{"formula": "FeNbMo2Se8", "sg": "Pmm2", "xc": "r²SCAN", "mean-field critical temperature [K]": 529, "Curie–Weiss temperature [K]": 529}
{"formula": "RbGdBeSe3", "sg": "Cmcm", "xc": "r²SCAN+rVV10", "mean-field critical temperature [K]": 9.9, "Curie–Weiss temperature [K]": -9.5, "energy width of the spin-wave spectrum [meV]": 0.74, "maximum spin wave speed c_max [km s⁻¹]": 0.49}
{"formula": "K2Os3WO12", "sg": "Cm", "xc": "r²SCAN", "mean-field critical temperature [K]": 546, "Curie–Weiss temperature [K]": -456, "energy width of the spin-wave spectrum [meV]": 155, "maximum spin wave speed c_max [km s⁻¹]": 35, "minimum magnon velocity v_min [km s⁻¹]": 12}
{"formula": "Y2CoIrAl", "sg": "Imm2", "xc": "r²SCAN", "mean-field critical temperature [K]": 168, "Curie–Weiss temperature [K]": 168}
{"formula": "ZrFe2Si2", "sg": "I4/mmm", "xc": "r²SCAN", "mean-field critical temperature [K]": 2110, "Curie–Weiss temperature [K]": 1880, "energy width of the spin-wave spectrum [meV]": 865}
{"formula": "La2Y3Si4", "sg": "P2_1/c", "xc": "r²SCAN", "mean-field critical temperature [K]": 67, "Curie–Weiss temperature [K]": 66, "energy width of the spin-wave spectrum [meV]": 215}
{"formula": "HfTaCr", "sg": "Imma", "xc": "r²SCAN", "mean-field critical temperature [K]": 1040, "Curie–Weiss temperature [K]": -750, "energy width of the spin-wave spectrum [meV]": 438, "maximum spin wave speed c_max [km s⁻¹]": 150}
{"formula": "Ti4CrRh3", "sg": "P4/mmm", "xc": "r²SCAN", "mean-field critical temperature [K]": 638, "Curie–Weiss temperature [K]": 638}
{"formula": "HgMnBr4", "sg": "R-3m", "xc": "r²SCAN+U+rVV10", "mean-field critical temperature [K]": 17, "Curie–Weiss temperature [K]": 17, "energy width of the spin-wave spectrum [meV]": 3.0}
{"formula": "InVBr3", "sg": "Pnma", "xc": "r²SCAN+U+rVV10", "mean-field critical temperature [K]": 37, "Curie–Weiss temperature [K]": -22, "energy width of the spin-wave spectrum [meV]": 7.6, "maximum spin wave speed c_max [km s⁻¹]": 2.1}
{"formula": "BaSr2Mn2Si4O14", "sg": "C2", "xc": "r²SCAN+U", "mean-field critical temperature [K]": 119, "Curie–Weiss temperature [K]": 119, "energy width of the spin-wave spectrum [meV]": 32}
{"formula": "FeSiF6", "sg": "P-1", "xc": "r²SCAN+U", "mean-field critical temperature [K]": 1.9, "Curie–Weiss temperature [K]": -2.0, "energy width of the spin-wave spectrum [meV]": 0.29, "maximum spin wave speed c_max [km s⁻¹]": 0.17, "minimum magnon velocity v_min [km s⁻¹]": 0.02}
{"formula": "VCoRuRh", "sg": "Pmmm", "xc": "r²SCAN", "mean-field critical temperature [K]": 362, "energy width of the spin-wave spectrum [meV]": 263, "maximum spin wave speed c_max [km s⁻¹]": 51}
{"formula": "VOSe", "sg": "P3m1", "xc": "r²SCAN", "mean-field critical temperature [K]": 576, "Curie–Weiss temperature [K]": 576, "energy width of the spin-wave spectrum [meV]": 331}
{"formula": "Sr2TiTaO6", "sg": "P4/mmm", "xc": "r²SCAN", "mean-field critical temperature [K]": 400, "Curie–Weiss temperature [K]": 280, "energy width of the spin-wave spectrum [meV]": 687, "maximum spin wave speed c_max [km s⁻¹]": 58}
{"formula": "Ni4IrCu4", "sg": "I4/mmm", "xc": "r²SCAN", "mean-field critical temperature [K]": 320, "Curie–Weiss temperature [K]": 296, "energy width of the spin-wave spectrum [meV]": 667}